Calculated properties

ordered Ge0.25Si0.75O2 (space group P3221) by HSE06, on the structure from r²SCAN -> HSE06 electronic dielectric constant 2.45